At the r2SCAN+U level, CoMn(PO4)2 in P21/m shows a net magnetic moment of 0.00 μB/formula unit.

According to DFT-PBEsol, Cu3Au-type Pt3Ni (remark: doubtful; other calculations of this phase find no net moment) has a total spin moment of 1.24 μB per formula unit.